Simulation summary

Within r²SCAN, KCs$_2$BO$_3$ [C2] is found to have an energy above hull (E$_{hull}$) of 18 meV/atom, a cohesive energy (E$_{coh}$) of 4.47 eV/atom and a crystal density of 4.08 g/cm3. rhodium niobium sulfide (RhNb$_3$S$_6$) [P6$_3$22] was studied in r²SCAN, where its average Bader volume of Rh equals 14.2 Å³, its average Bader volume of Nb equals 13.1 Å³ and its average Bader volume of S equals 20.2 Å³. Within HSE, BaAg2Se2 [P-3m1] is found to have a calculated smallest direct band-gap energy E$_g$,dir of 1.61 eV and a calculated energy gap including spin-orbit interaction of 1.52 eV. Within r2SCAN+rVV10, potassium lanthanum actinium telluride (K$_2$LaAcTe$_4$) [P2/m] is found to have a second-order elastic constant C$_{46}$ of 8.0 GPa. CaGeSeO$_6$ [P$\bar{3}$1c] was studied in r²SCAN, where its ab-plane hole mass equals 9.5 m₀ and its m$_h$* along c equals 6.6 m₀. Vac$_{N}^{0}$ in indium gallium nitride (InGa$_7$N$_8$) [Cm] (at the N-rich extreme) was studied in r²SCAN, where its E$_{form}$ equals 2.63 eV. potassium cerium oxide (K$_2$CeO$_3$) [C2/m] was studied in HSE, where its calculated E$_g$ equals 4.20 eV. intermetallic TiRh$_5$Zn$_2$ [I4/mmm] was studied in r²SCAN, where its principal EFG component V$_{zz}$ at the Ti site equals -0.40 ×10²¹ V/m², its Ti quadrupolar asymmetry parameter η$_Q$ equals 0.00, its Ti NQCC (absolute value) equals 2.42 MHz, its highest nuclear quadrupole resonance frequency of titanium equals 0.518 MHz, its principal EFG component V$_{zz}$ at the Zn site equals -0.84 ×10²¹ V/m² and its Zn quadrupolar asymmetry parameter η$_Q$ equals 0.00. TiS$_2$O$_8$ [R3] was studied in r²SCAN, where its vibrational frequency with the highest IR intensity equals 914 cm^-1, its integrated IR intensity (strongest peak) equals 4383 km/mol, its sum of IR intensities equals 16741 km/mol and its highest polar LO phonon frequency equals 1387 cm^-1. Within r²SCAN, intermetallic CaY$_2$Ni$_4$Ga$_2$ [C2/m] is found to have a plasma energy of 3.36 eV, an RMS Fermi velocity of 3.53 ×10⁵ m/s, a product of resistivity and mean free path of 17.1 ×10⁻¹⁶ Ω m², an ω$_p$,min of 2.37 eV, a largest principal plasma frequency of 4.47 eV and a product of bulk resistivity and mean free path (ρ$_{0λ}$) along the optimal axis of 10.8 ×10⁻¹⁶ Ω m². Within r²SCAN, CaC2-type LuC$_2$ is found to have a CIELAB lightness L* of 97, a CIELAB a* (+ red, − green) of -4, a colour coordinate b* of 11 and a chroma in the CIE L*a*b* colour space of 12. When unstrained Pt3Cr (Pm-3m) is measured, the ordered moment is 2.22 μB (for Cr, 300 K, ordered alloy). Within r²SCAN, Cu3Au-type Pt$_3$Cr (+2.25% (110) biaxial strain, out-of-plane dimension fixed) is found to have a near-Fermi-level density of states (DOS, window half-width ≈ 0.2 eV) of 1.335 states/eV per atom, an average electron speed at the Fermi level of 3.001 10⁵ m/s, a degree of spin polarisation around E$_F$ of 49.06 %, a largest single-site spin moment (m$_{max}$) of 3.286 Bohr magnetons and a direction-averaged in-plane stress σ$_{ip}$ (positive for tension) of 10.54 GPa. NbCo3S4 [P-43m] was studied in LDA (remark: not the ground state), where its calculated E$_g$ equals 0.00 eV. La6AuGa [I4/mmm] was studied in r²SCAN, where its gallium 4s occupation number per atom equals 1.2, its gallium 4s band centre (filled states only, Fermi level at zero) equals -6.02 eV, its gallium 4p occupation number per atom equals 2.0 and its gallium 4p band centre (filled states only, Fermi level at zero) equals -1.46 eV. intermetallic TiRuCu [I4mm] was studied in r²SCAN, where its crystal density equals 8.551 g/cm3, its nearest-neighbor distance averaged over all atoms equals 2.591 angstrom, its a-axis lattice constant equals 3.117 angstrom, its cell parameter along the c axis equals 8.492 angstrom and its Ti-site bond length averaged over the 10 nearest neighbours equals 2.656 angstrom. Within r2SCAN shifted to the HSE06 gap, KCs$_3$As$_2$O$_5$ [Cm] is found to have a RI at 589 nm (vibration direction 34° from a) of 1.74, a real part of the refractive index for E ∥ b at 589 nm of 1.78 and a n (λ = 589 nm, E at 42° to c) of 1.86. Within r2SCAN+rVV10, the (001) surface of Ag2CuSnSe4 [I-4] (ending in half a plane of Se over AgSn) is found to have a work function of 5.81 eV. O$_2$ZrF$_5$ [Cmmm] was studied in r2SCAN+rVV10 shifted to the HSE06 gap, where its direct absorption onset at α = 10 μm⁻¹ equals 1.40 eV and its ideal solar cell efficiency for a 0.5 μm thick absorber with direct absorption only equals 29.1 %. Sr3Sc(BO3)3 [R-3] was studied in r2SCAN shifted to the HSE06 gap, where its ordinary index n$_o$ at 589 nm (E ⊥ c) equals 1.74 and its refractive index along the c axis at 589 nm equals 1.76. Within r2SCAN+SOC, holes in CuScS2 [P3m1] (remark: The undoped crystal's own electrons and holes change the coefficient by 10 μV/K or more up to 10¹⁸ per cm³ at 900 K, and the second set's often at heavier doping and lower temperature too. Those values hang on the gap, and on giving electrons and holes the same relaxation time. r2SCAN usually makes a gap too narrow. HSE06 gives these bands a gap of 1.89 eV) is found to have a maximum PF/τ at 300 K with a Seebeck coefficient of at least 100 μV/K in magnitude of 12 ×10¹⁰ W/(m K² s). Within r²SCAN, larnite (Ca$_2$SiO$_4$) is found to have a net magnetization of 0.00 μB/atom. rubidium lithium iron fluoride (Rb$_2$LiFeF$_6$) [Fm$\bar{3}$m] was studied in HSE, where its calculated smallest direct band-gap energy E$_g$,dir equals 5.15 eV. Within OFR2, Cu$_2$YGeP [I4mm] is found to have a near-Fermi-level density of states (DOS, window half-width ≈ 0.2 eV) of 0.465 states/eV per atom. Within PBEsol on HSE06 bands, n-type carriers in Si (remark: The power factor isn't converged with the carriers' mesh of wavevectors) is found to have a drift mobility at 300 K of 1700 cm²/Vs, a μ$_w$ (300 K) of 1900 cm²/Vs, a diffusivity at 300 K of 44 cm²/s, a carrier momentum relaxation time τ$_m$ at T = 300 K of 270 fs, an acoustic phonon contribution to resistivity (to the nearest 5%) of 60 and a transport effective mass at 300 K of 0.28 m₀.